With r2SCAN+U, we obtain for V₂CeO₅ in #63 a magnetic moment per atom of 0.00 Bohr magnetons per atom. Calculations on FeMnB in #63 with DFT (r2SCAN) yield a magnetic moment per atom of 1.55 Bohr magnetons per atom. With DFT (r2SCAN), we obtain for Nb₅Se₄ in #87 a magnetic moment per atom of 0.00 Bohr magnetons per atom. Calculations on ScFePd6 in P4/mmm with DFT (r2SCAN) yield a magnetic moment per atom of 0.55 Bohr magnetons per atom.